Computed values

- PtSeO3 in P21/m: r2SCAN+rVV10 m_e* (17° from [100]) 1.0 mₑ, m_e* along b 2.5 mₑ, m_e* at 17° from the ab-plane normal 4.7 mₑ